First-principles data

Formula; Space group; Theory; Result
Zr₂AlN; R3̄m; DFT (PBEsol); conventional cell volume (hexagonal axes, 12 atoms) 193.1 Å³
BiCuF₆; R3̄; r2SCAN meta-GGA; "unit cell volume (hexagonal axes, Z = 3) 344.2 Å³; volume per atom 14.34 Å³"